Calculated properties

When Y2CoCrO6 [R-3] is calculated with vdW-DF-cx, the maximum site-projected spin moment is 2.542 μB.
When ordered Al1.5Ga0.5CO [Fmm2] is calculated with r²SCAN, the static dielectric constant κ is 12.1.
In the lab, Sm3S4 (I-43d) shows a density of 6.14 g/cm³. We ran r²SCAN on Th3P4-type Sm3S4 and found that its mass per unit volume is 6.31 g/cm³, its formation energy with respect to competing phases is 54 meV atom⁻¹ and its density of states at the Fermi level is 0.66 per eV per atom.
We ran r²SCAN on Mg14ZrSn [Amm2] and found that its nearest-neighbour Mg–Mg distance is 3.06 Å and its Zr–Sn nearest-neighbor distance is 3.11 Å.
When KAgFeCl5 [C2/c] is calculated with HSE06, the calculated band-gap energy is 1.81 eV.
When Cs2Ni3Se4 [Fmmm] (at 300 K) is calculated with r²SCAN+rVV10, the 50% quantile of the κ_L-weighted phonon frequency distribution is 40 cm⁻¹ and the 90% quantile of the κ_L-weighted phonon frequency distribution is 108 cm⁻¹.
We ran LDA+U on the chalcopyrite copper gallium diselenide(110) surface (7.9-Å-thick slab) (remark: doubtful: it includes the strain energy of another functional's geometry) and found that its surface energy is 0.57 J/m^2.
We ran r²SCAN+rVV10 on SrMo2O4(AsO4)2 [P21/c] and found that its shear modulus μ is 34 GPa and its elastic modulus (E) is 87 GPa.